Task: estimate the SevenNet-l3i5 (machine-learned potential) result for HfZrNi₁₂Sb₂ (space group No. 139).
Answer: unit cell volume 413.4 Å³, number of formula units Z 2 and volume per atom 12.92 Å³

Task: estimate the DFT-r2SCAN result for InNb3O6 (space group Immm).
Answer: unit cell volume 503.6 Å³ and number of atoms in the cell 40

Q: What does DFT-PBE give for KMnSb (space group No. 129)?
A: The cell volume V (6 atoms) is 174.2 Å³.

Task: estimate the PBEsol, at 300 K with vibrations, on the crystal relaxed again in that result for monoclinic ZrO2 (space group P21/c).
Answer: unit-cell volume (12 atoms) 140.9 Å³

Q: What does PET-MAD (a learned potential that was trained on r2SCAN), at its own relaxed structure and not DFT's give for ThS (space group Fm-3m)?
A: The volume of the unit cell (Z = 4) is 191.1 Å³.

Task: estimate the r2SCAN+U result for Sr₄Co₃RuO₁₂ (space group No. 88).
Answer: volume of the conventional unit cell 946.4 Å³ and number of formula units Z 4

Q: What does r2SCAN+rVV10 give for Al₂TeS₂ (space group No. 9)?
A: The unit-cell volume is 492.0 Å³ and the number of formula units Z is 4.

Q: What does DFT-r2SCAN give for β-TaNO?
A: The unit cell volume (12 atoms) is 128.6 Å³.

Task: estimate the MACE-MPA-0 (machine-learned potential) result for Pb3SeTe2 (space group C2/c).
Answer: unit cell volume 808.6 Å³ and number of atoms in the cell 24

Task: estimate the DFT-r2SCAN result for RaSrF₄ (space group No. 141).
Answer: unit cell volume (Z = 4) 452.2 Å³

Task: estimate the GAM result for Cd₃Pt₆CoNi₂ (space group No. 12).
Answer: unit cell volume (Z = 2) 383.2 Å³

Q: What does DFT-r2SCAN give for VWO₂ (space group No. 166)?
A: The unit-cell volume (hexagonal axes, 12 atoms) is 128.5 Å³ and the volume per atom is 10.71 Å³.

Task: estimate the DFT-r2SCAN result for YCuGa (space group No. 194).
Answer: unit cell volume (6 atoms) 114.8 Å³

Task: estimate the DFT-r2SCAN result for Cu₉Al (space group No. 38).
Answer: conventional cell volume (Z = 14) 1644 Å³

Task: estimate the r2SCAN+rVV10 result for Sr₃Ca₃As₄P₂ (space group No. 189).
Answer: volume of the unit cell 330.4 Å³ and number of atoms in the cell 12

Task: estimate the revTPSS result for RbCdIrH6 (space group F-43m).
Answer: conventional cell volume (Z = 4) 414.9 Å³

Q: What does r2SCAN+rVV10 give for NbCuSiSb (space group No. 63)?
A: The unit cell volume (Z = 8) is 572.8 Å³.

Q: What does SevenNet-0 (machine-learned potential) give for MgZn₃Se₄ (space group No. 221)?
A: The conventional cell volume is 158.8 Å³ and the number of formula units Z is 1.

Task: estimate the DFT-PBE result for Na₂ZrMoO₆ (space group No. 146).
Answer: cell volume (hexagonal axes) 375.1 Å³ and number of formula units Z 3

Task: estimate the optB88-vdW result for Ba₄Ru₃O₁₀ (space group No. 64).
Answer: volume of the unit cell 1009 Å³, number of atoms in the cell 68 and volume per atom 14.84 Å³

Task: estimate the DFT-r2SCAN result for BaAgAuSn2 (space group I-4m2).
Answer: unit cell volume 268.2 Å³ and number of atoms in the cell 10

Task: estimate the DFT-r2SCAN result for La₈RuAu₂C (space group No. 2).
Answer: volume of the unit cell 363.7 Å³, number of atoms in the cell 12 and volume per atom 30.31 Å³

Task: estimate the HSE06+D3(BJ) result for ZnAsS3 (space group C2/m).
Answer: conventional cell volume (Z = 4) 397.4 Å³

Task: estimate the DFT-r2SCAN result for V₅CoSi₂ (space group No. 115).
Answer: volume of the unit cell 98.40 Å³ and number of atoms in the cell 8